{"formula": "HfMoAg", "sg": "P4/nmm", "xc": "r2SCAN meta-GGA", "second-order elastic constant C11 [GPa]": 267, "second-order elastic constant C12 [GPa]": 118, "second-order elastic constant C13 [GPa]": 123, "second-order elastic constant C33 [GPa]": 211, "second-order elastic constant C44 [GPa]": 75.0, "second-order elastic constant C66 [GPa]": 77.4}
{"formula": "RhInGa", "sg": "Pnma", "xc": "r2SCAN meta-GGA", "second-order elastic constant C11 [GPa]": 159, "second-order elastic constant C12 [GPa]": 131, "second-order elastic constant C13 [GPa]": 94.8, "second-order elastic constant C22 [GPa]": 189, "second-order elastic constant C23 [GPa]": 110, "second-order elastic constant C33 [GPa]": 196}
{"formula": "RbGa2P5O16", "sg": "Pc", "xc": "r2SCAN meta-GGA", "second-order elastic constant C44 [GPa]": 36.2, "second-order elastic constant C55 [GPa]": 35.4, "second-order elastic constant C66 [GPa]": 39.2, "second-order elastic constant C15 [GPa]": -1.4, "second-order elastic constant C25 [GPa]": -12.8, "second-order elastic constant C35 [GPa]": -16.0}
{"formula": "Ru5Al4Si", "sg": "P4/mmm", "xc": "r2SCAN meta-GGA", "second-order elastic constant C11 [GPa]": 388, "second-order elastic constant C12 [GPa]": 162, "second-order elastic constant C13 [GPa]": 156, "second-order elastic constant C33 [GPa]": 377, "second-order elastic constant C44 [GPa]": 129, "second-order elastic constant C66 [GPa]": 132}
{"formula": "ZrIrPtCu", "sg": "Pmmm", "xc": "r2SCAN meta-GGA", "second-order elastic constant C11 [GPa]": 323, "second-order elastic constant C12 [GPa]": 182, "second-order elastic constant C13 [GPa]": 170, "second-order elastic constant C22 [GPa]": 304, "second-order elastic constant C23 [GPa]": 172, "second-order elastic constant C33 [GPa]": 306}
{"formula": "LaYRu2Si4", "sg": "Pm", "xc": "r2SCAN meta-GGA", "second-order elastic constant C44 [GPa]": 70.5, "second-order elastic constant C55 [GPa]": 60.1, "second-order elastic constant C66 [GPa]": 77.6, "second-order elastic constant C15 [GPa]": -12.7, "second-order elastic constant C25 [GPa]": 21.2, "second-order elastic constant C35 [GPa]": -19.2}
{"formula": "PdN2F3", "sg": "C2/m", "xc": "r²SCAN+rVV10", "second-order elastic constant C46 [GPa]": -3.5}
{"formula": "Sc3PdSi3", "sg": "C2/m", "xc": "r2SCAN meta-GGA", "second-order elastic constant C11 [GPa]": 204, "second-order elastic constant C12 [GPa]": 85.7, "second-order elastic constant C13 [GPa]": 65.4, "second-order elastic constant C22 [GPa]": 196, "second-order elastic constant C23 [GPa]": 72.0, "second-order elastic constant C33 [GPa]": 212}